Calculated properties

Compound	Symmetry	Method	States at Fermi level with spin-orbit coupling [per eV per atom]
cubic VRhSb	F-43m, #216	DFT (r2SCAN)	0.59